With r2SCAN meta-GGA, we obtain for Sc₃NiSi₃ (Pnma, orthorhombic) a volume per atom of 16.5 Å3/atom.

With HSE06 hybrid DFT, we obtain for Ca₆NiN₅ (P6₃/mcm, hexagonal) an electronic dielectric constant of 5.45, a refractive index of 2.34, a birefringence Δn of 0.221, a normal-incidence reflectance below the band gap of 0.160 and an electronic polarisability of 28.7 Å³ per formula unit.

With r2SCAN meta-GGA, we obtain for CaPd₂Ge (Cmcm, orthorhombic) a NN Pd–Ge separation of 2.53 Å and a NN Ca–Ge separation of 2.93 Å.

Calculations on a N-for-S substitution in wurtzite-stannite Cu₂ZnGeS₄ (at (0, 0.68, 0.36), Wyckoff 2a) with r²SCAN with HSE06 band edges (remark: further charges may be stable) yield a ZPL energy for electron capture by the 0 charge state of 1.23 eV, a relaxation energy for electron capture in charge state 0 of 0.16 eV, a ⟨ħω⟩ (e⁻ capture, initial q = 0) of 37 meV, a Huang–Rhys factor (lower bound) for electron capture in the 0 charge state of 4.2, a classical barrier height Eb for radiationless electron capture at defect charge 0 of 1.84 eV and a luminescence band maximum for radiative capture of an electron by the defect with charge 0 of 1.08 eV.

Calculations on MgZr₂Al (P4/mmm, tetragonal) with r2SCAN meta-GGA yield a per-atom electron population of the occupied Zr(4d) states of 3.3, a band center ε_4d − EF of occupied Zr states of -1.48 eV, a per-atom electron population of the occupied Al(3p) states of 2.7 and a band center ε_3p − EF of occupied Al states of -2.25 eV.

With r²SCAN+rVV10, we obtain for CuInTeS (I2₁2₁2₁, orthorhombic) a formation energy per atom of -0.44 eV per atom.

With DFT (PBEsol), we obtain for Al₆P₅Sb (P3m1, trigonal) a volume per atom of 21.7 Å3/atom.

With r2SCAN meta-GGA, we obtain for the (120) Fe₉Ga surface (P4/m, tetragonal) a surface energy γ of 2.35 J m⁻².